First-principles data

Q: What does WC give for C2FeSc (Amm2)?
A: The electronic density of states near the Fermi level (within about 0.2 eV) is 0.563 states/eV per atom, the mean carrier speed at the Fermi energy is 2.274 10⁵ m/s, the spin polarisation in the vicinity of the Fermi level is -25.78 % and the largest single-site spin moment (m_max) is 0.773 μ_B.

Task: estimate the DFT (PBEsol) result for GaInLaSn (Pmmm).
Answer: lowest q = 0 optical phonon frequency ν_opt (minus sign if imaginary) 35.41 cm⁻¹

Q: What does r²SCAN with HSE06 band edges give for B vacancy in Sr3B2S6 (C2/c) (in the growth that favours it most) (remark: further charges may be stable)?
A: The defect formation energy E^f for a mid-gap Fermi level is 1.24 eV.

Task: estimate the DFT (r2SCAN) result for Ni2ScY2 (C2/m).
Answer: number of electrons in occupied 4d states per Y atom 2.2, Y 4d-band center vs. E_F (occupied states) -1.76 eV, number of electrons in occupied 3d states per Sc atom 1.8, Sc 3d-band center vs. E_F (occupied states) -1.66 eV, number of electrons in occupied 3d states per Ni atom 8.9 and Ni 3d-band center vs. E_F (occupied states) -2.00 eV

Task: estimate the r²SCAN+D3(BJ) result for Cl substituting for O in O6Ru2Sr (P-31m) (site fraction 1/18) (remark: doubtful: the cells may differ in a second way, such as a distortion that only some of them made, so their differences needn't come from the stated change).
Answer: substitutional energy -0.85 eV

Q: What does DFT (r2SCAN) give for Hf3N4Sc (Pm-3m)?
A: The density is 11.49 g/cm3, the E_hull (compound itself excluded from the hull) is 7 meV atom⁻¹, the E_coh per atom is 7.29 eV/atom and the DOS(E_F) is 0.26 per eV per atom.

Q: What does DFT (r2SCAN) give for Cr2Pt9Ge (P4/mmm)?
A: The EFG V_zz (Ge) is 0.23 ×10²¹ V/m², the Ge quadrupolar asymmetry parameter η_Q is 0.00, the Ge quadrupolar coupling constant C_Q (absolute value) is 1.08 MHz and the highest pure quadrupole resonance frequency of germanium is 0.181 MHz.

Q: What does DFT (r2SCAN) give for Ti3BiN (Cmcm)?
A: The mean Ti Bader volume is 12.0 Å³, the mean Bi Bader volume is 31.7 Å³ and the mean N Bader volume is 12.3 Å³.

Q: What does EAM (force field) give for Ti4Al3 (P6/mmm) (remark: doubtful: it relaxed to a cell whose proportions differ from the given one's by over 8%)?
A: The VRH shear modulus G is 43.84 GPa, the Young's modulus (Voigt–Reuss–Hill average) is 117.5 GPa, the C11 is 189.2 GPa, the C12 is 86.63 GPa, the C13 is 83.01 GPa and the C33 is 220.0 GPa.

Task: estimate the r²SCAN+rVV10 shifted to the HSE06 gap result for Rb4Y3PuTe8 (R-3m).
Answer: zero-frequency electronic refractive index 2.36, electronic contribution to the dielectric constant 5.59, real part of the complex refractive index at 589 nm 2.57, Δn(λ → ∞) 0.154, birefringence value (Δn) at λ = 589 nm 0.248 and direct absorption onset at α = 1 μm⁻¹ 2.42 eV

Task: estimate the r²SCAN+U result for CoIrO8Sc2 (Cmmm) (remark: without LO-TO splitting).
Answer: highest phonon wavenumber at q = 0 (without LO–TO splitting) 807 cm⁻¹

Task: estimate the hybrid DFT (HSE06) result for ZnPdF6 (R-3).
Answer: theoretical band gap E_g 3.92 eV

Q: What does DFT (r2SCAN) give for a (010) slab of Bi2Ge2O7 (C2/m) (outermost layer Bi, subsurface 2 O)?
A: The azimuthally averaged tensile surface stress is 1.2 N/m.

Task: estimate the hybrid DFT (HSE06) result for IrO2 (P42/mnm) (+2.25% shear strain between [100] and [001]).
Answer: electronic density of states near the Fermi level (within about 0.2 eV) 0.375 states/eV per atom, E_strained − E_unstrained 2.066 meV atom⁻¹ and shear stress 2.840 GPa

Task: estimate the PET-OMAD-S (machine-learned potential) result for Cl substituting for S in silver(II) sulfate (AgSO4) (P-1) (site fraction 1/6).
Answer: substitutional energy 5.98 eV

Q: What does DFT (LDA) give for Nb3W5 (P-4m2) (remark: doubtful)?
A: The electronic density of states near the Fermi level (within about 0.2 eV) is 0.843 states/eV per atom.

Q: What does DFT (PBEsol) give for NaCl-type scandium antimonide?
A: The bulk elastic modulus is 73 GPa.
As measured, it has a bulk modulus of 58 GPa.

Task: estimate the DFT (r2SCAN) result for Rh2TiY2 (C2/c).
Answer: EFG V_zz (Rh) 12.9 ×10²¹ V/m² and Rh quadrupolar asymmetry parameter η_Q 0.49

Q: What does HSE06+D3 give for sulfur dioxide (SO2) (Pmc21)?
A: The lowest q = 0 optical phonon frequency ν_opt (minus sign if imaginary) is -35.01 cm⁻¹.

Q: What does r²SCAN+rVV10 give for YHBr2 (R3m)?
A: The distance between the nearest yttrium and hydrogen atoms is 2.20 Å and the distance between the nearest yttrium and bromine atoms is 2.92 Å.

Task: estimate the Boltzmann equation in r²SCAN result for 4H-germanium.
Answer: wave-like tunneling fraction of the lattice thermal conductivity at 300 K from the Boltzmann transport equation with r2SCAN 0.44 %, r2SCAN Boltzmann-transport lattice thermal conductivity anisotropy (highest/lowest direction) at 300 K 1.19, lattice thermal conductivity along the least conductive direction at 300 K (BTE, r2SCAN) 38.93 W/(m K), r2SCAN BTE mode-averaged phonon linewidth normalized by frequency at 300 K 0.43 % and average κ_L (r2SCAN, 300 K) 43.9 W/(m K)
Experimentally, Ge (Fd-3m) has a thermal conductivity of 59 W/(m K) (300 K).

Q: What does HSE06+SOC give for β-indium monoselenide?
A: The σ_a/τ (undoped, 600 K) is 2.4e-05 ×10¹⁸ per Ω m s and the σ_a/τ (undoped, 900 K) is 0.0020 ×10¹⁸ per Ω m s.

Task: estimate the DFT (r2SCAN) result for Mg2PdSn (P63/mmc).
Answer: number of electrons in occupied 4d states per Pd atom 9.5, Pd 4d-band center vs. E_F (occupied states) -4.03 eV, number of electrons in occupied 5s states per Sn atom 1.6, Sn 5s-band center vs. E_F (occupied states) -8.13 eV, number of electrons in occupied 5p states per Sn atom 3.6 and Sn 5p-band center vs. E_F (occupied states) -3.31 eV

Task: estimate the r²SCAN with HSE06 band edges result for a vacant S site in BaGe4Rh2S6 (Pbca) (8c site at fractional coordinates (0.0, 0.55, 0.0), growth optimized for forming this defect).
Answer: defect formation energy E^f for a mid-gap Fermi level 1.31 eV

Q: What does DFT (r2SCAN) give for CsLa8Zn4Si3AsO9 (P21/m)?
A: The volume per atom is 19.8 Å³/atom.

Q: What does DFT (r2SCAN) give for AuMgPdSn (F-43m) (remark: metallic, and in good metals electrons carry most of the heat)?
A: The bulk/shear modulus ratio is 4.75, the longitudinal acoustic velocity is 3.62 km s⁻¹, the shear wave velocity is 1.47 km s⁻¹, the average sound velocity is 1.66 km s⁻¹, the Debye temp. is 189 K and the amorphous limit of the lattice thermal conductivity is 0.53 W/(m K).

Task: estimate the DFT (r2SCAN) result for antiperovskite Ca3NSb (at a temperature of 600 K).
Answer: median mean free path of heat-carrying phonons 5.3 nm, thermal-conductivity-weighted median phonon group velocity 2.9 km s⁻¹ and κ-weighted median phonon relaxation time 2.8 ps

Q: What does DFT (PBEsol) give for AlCuNiTi (P-6m2)?
A: The lowest q = 0 optical phonon frequency ν_opt (minus sign if imaginary) is 109.1 cm⁻¹, the phonon resistivity ρ_ph perpendicular to c at T = 300 K is 50.16 μΩ-cm, the c-axis resistivity due to electron-phonon scattering at 300 K is 121.2 μΩ-cm, the electron-phonon mass enhancement parameter λ is 0.483 and the conduction-electron mean free path at 300 K is 3.776 nm.

Q: What does DFT (PBEsol) give for Cd3S2Se (Immm)?
A: The enthalpy of formation is -0.51 eV/atom.

Task: estimate the r²SCAN with HSE06 band edges result for interstitial Rh in 3R-AgO2Rh (at the defect's most favorable μ limit).
Answer: defect formation energy E^f for a mid-gap Fermi level 4.69 eV

Q: What does r²SCAN, of the electrons alone, at long wavelengths give for HfO6P2 (P21)?
A: The optical birefringence is 0.088 and the real part of the refractive index is 1.732.

Q: What does DFT (r2SCAN) give for Mg2HgZnS4 (I-42m)?
A: The theoretical band gap E_g is 2.18 eV.